compound, space group, system, theory, result
sibirskite (CaBO3H), -, free carriers (electrons), HSE06 + spin-orbit coupling, "Seebeck coefficient (1e+18 cm⁻³ doping, 300 K) -409 uV/K; Seebeck coefficient (1e+19 cm⁻³ doping, 300 K) -218 uV/K; Seebeck coefficient (1e+20 cm⁻³ doping, 300 K) -70 uV/K"
In2AsSe, P4/mmm, -, r²SCAN, ωp 6.02 eV; square root of the mean-square Fermi velocity 12.4 ×10⁵ m/s; product of resistivity and mean free path 16.9 ×10⁻¹⁶ Ω m²; minimum plasma energy ħω_p 5.96 eV; maximum plasma energy ħω_p 6.13 eV; ρλ along the most favorable axis 16.5 ×10⁻¹⁶ Ω m²
Cu2MgSnTe4, I-42m, "(101) surface, ending in half a plane of Mg over Te, from the bulk band edges", HSE, VBM depth below vacuum 5.62 eV
Cu(ClO4)2·8H2O, P2_1/c, -, r2SCAN+rVV10, net magnetization 0.03 μB per atom
PtIr4Ti5, P4/mmm, -, r²SCAN, D(EF) 0.82 per eV per atom
Fe4V2Si5, Ibam, "u: 7.6, double counting: fixed, kelvin: 600", PBEsol+DMFT at 600 K with U = 7.6 eV and a fixed double counting, magnetic-ion contribution to the states at the poorer edge of the DMFT gap (0 if there is no gap or a wide band sets it) 0.00 %
tetragonal strontium magnesium molybdate, -, "antisite Mg on the Sr sublattice, at the allowed chemical potentials that minimize its formation energy", r2SCAN with HSE06 band edges, energy of defect formation with the Fermi level at the gap centre 2.18 eV
PtY2Si, Amm2, -, r²SCAN, stiffness coefficient c11 148 GPa; stiffness coefficient c12 85.1 GPa; stiffness coefficient c13 72.1 GPa; stiffness coefficient c22 128 GPa; stiffness coefficient c23 69.5 GPa; stiffness coefficient c33 154 GPa